| formula | space group | method | unit cell volume [Å³] | number of formula units Z | volume per atom [Å³] |
|---|---|---|---|---|---|
| Ba2BiO6 | Fm-3m, #225 | DFT-r2SCAN | 588.7 | 4 | 16.35 |